Q: What does r2SCAN give for Ag<sub>5</sub>In intermetallic in P2/m, #10?
A: The unit-cell volume is 108.1 Å³ and the number of atoms in the cell is 6.

Q: What does r2SCAN give for ruthenium nickel germanide (RuNiGe) in P4/nmm, #129?
A: The unit cell volume is 78.79 Å³ and the number of atoms in the cell is 6.

Task: estimate the r2SCAN+rVV10 result for Pt6HgIn5 in Imm2.
Answer: unit-cell volume (24 atoms) 487.0 Å³ and volume per atom 20.29 Å³

Q: What does MACE-MPA-0 (machine-learned potential) give for strontium monoxide (SrO) in P4/nmm, #129?
A: The cell volume is 73.81 Å³, the number of atoms in the cell is 4 and the volume per atom is 18.45 Å³.